Computed values

We ran PBEsol on Rb2CaThO4 (space group P2/m) and found that its lowest Γ-point phonon frequency excluding acoustic modes (imaginary reported as negative) is 52.22 1/cm, its average high-frequency dielectric constant is 3.617 and its direction-averaged n(0) is 1.902. We ran HSE06 on Mg3ZnSi2O8 (space group Cm) and found that its lowest Γ-point phonon frequency excluding acoustic modes (imaginary reported as negative) is 79.22 1/cm.